Simulation summary

Q: What does r2SCAN+rVV10 give for C2/m Ni3Sn4(100) on P-3m1 CaZn2As2(10-11)?
A: The minimum atom–atom distance between film and substrate is 2.34 angstrom.

Task: estimate the r2SCAN result for CoIr2PdGe4 [Pm].
Answer: average volume per atom 15.1 Å³ per atom

Q: What does r2SCAN with HSE06 band edges give for a WGe2/6H-SiC(0001) stack (remark: this method failed its lab check)?
A: The Schottky barrier to the conduction band is 1.29 eV and the Schottky barrier to the valence band is 1.62 eV.

Q: What does r2SCAN give for a (001)-oriented TmAu3 surface [Pmmn] (2 Au termination above TmAu)?
A: The mean of the two principal surface stresses (tension positive) is 2.1 N/m.

Q: What does r2SCAN give for GaAl3Sb4 [Amm2] (remark: doubtful)?
A: The κl,avg (300 K) is 41.54 W m-1 K-1 and the direction-averaged lattice contribution to the thermal conductivity at 300 K with every element isotopically pure is 42.56 W m-1 K-1.

Task: estimate the PBEsol result for AuCuGa2O4 [P-6m2].
Answer: formation energy -1.33 eV per atom

Q: What does r2SCAN give for Ta2Co3Au2 [R-3m]?
A: The interband ε2 at 0.5 eV is 60, the interband ε2 at 0.75 eV is 53, the interband ε2 at 1 eV is 35, the interband ε2 at 1.25 eV is 29, the interband ε2 at 1.5 eV is 30 and the interband ε2 at 2 eV is 22.

Task: estimate the r2SCAN result for La2WMoC3 [Cm].
Answer: compression modulus 138 GPa